First-principles data

Q: What does r2SCAN+U give for MnAm(SeO3)2Cl (P-1)?
A: The formation energy is -1.78 eV per atom.

Task: estimate the r2SCAN+U result for HgMn4Cl8 (C2/m).
Answer: formation energy -1.49 eV per atom

Q: What does r2SCAN+rVV10 give for Sr2NiCu (R3m)?
A: The formation energy is -0.01 eV per atom.

Task: estimate the vdW-DF3-opt2 result for Y3RhAl3Sn2 (P-62m, no. 189) (remark: doubtful: it includes the strain energy of another functional's geometry).
Answer: formation energy -0.80 eV per atom

Q: What does optB88-vdW give for TiSnS3Se (Imm2) (remark: doubtful: it includes the strain energy of another functional's geometry)?
A: The formation energy is -0.88 eV per atom.

Task: estimate the DFT-r2SCAN result for VPd5Pt2 (Pbam, no. 55).
Answer: formation energy -0.24 eV per atom

Q: What does DFT (LDA) give for VCrGaC (P-3m1, no. 164)?
A: The formation energy is -0.41 eV per atom.

Task: estimate the DFT-HSE06 result for Ba4AgAuO4F2 (C2/m, no. 12).
Answer: formation energy -2.37 eV per atom

Task: estimate the DFT-r2SCAN result for HfTi3P2 (I4mm).
Answer: formation energy -1.16 eV per atom

Task: estimate the DFT-PBEsol result for green phase BaSm2CuO5.
Answer: formation energy -2.70 eV per atom

Task: estimate the PET-OMat-S+D3(BJ) (machine-learned potential) result for RbCsKCu3P2 (R-3m, no. 166) (m/n superlattice, m = 2, n = 2).
Answer: formation energy -0.25 eV per atom

Task: estimate the DFT-r2SCAN result for TaMo2B2 (P4/mbm).
Answer: formation energy -0.50 eV per atom

Q: What does LAK give for LaAuGa2 (R-3m, no. 166) (remark: doubtful: it includes the strain energy of another functional's geometry)?
A: The formation energy is -0.66 eV per atom.

Task: estimate the DFT-r2SCAN result for Sc4Pt2In (P63/mmc, no. 194).
Answer: formation energy -0.93 eV per atom

Task: estimate the DFT-r2SCAN result for ordered Mg0.2Cd0.8S (P3m1, no. 156).
Answer: formation energy -0.97 eV per atom

Task: estimate the DFT-r2SCAN result for ThPt2Zn4 (P42/mnm).
Answer: formation energy -0.73 eV per atom

Q: What does r2SCAN+rVV10 give for KGdTe4 (P4/nbm)?
A: The formation energy is -1.10 eV per atom.

Task: estimate the DFT-HSE06 result for BaLa4Ti4O15 (P3c1, no. 158).
Answer: formation energy -3.43 eV per atom

Q: What does DFT-r2SCAN give for Ag2NiRhO4 (P2/m, no. 10)?
A: The formation energy is -0.78 eV per atom.

Task: estimate the r2SCAN+rVV10 result for Rb2Na3CuAs2 (P63/mmc, no. 194).
Answer: formation energy -0.44 eV per atom

Q: What does DFT-r2SCAN give for Ba7Ti32TeO72 (Amm2, no. 38)?
A: The formation energy is -3.33 eV per atom.

Task: estimate the DFT-r2SCAN result for ZrTi2AuC (P4/mmm, no. 123).
Answer: formation energy -0.68 eV per atom

Task: estimate the MACE-MPA-0 (machine-learned potential) result for Mg3ZnO4 (Cmmm).
Answer: formation energy -2.49 eV per atom

Task: estimate the DFT-r2SCAN result for Li4AgCl5 (P3m1, no. 156).
Answer: formation energy -1.77 eV per atom